DFT results

[DFT-r2SCAN] amorphous nickel-silicon-boron (54 at.% Ni, 34 at.% Si and 12 at.% B) (remark: a learned potential made the glass): electrical resistivity at 300 K from the Kubo-Greenwood formula = 195 micro-ohm cm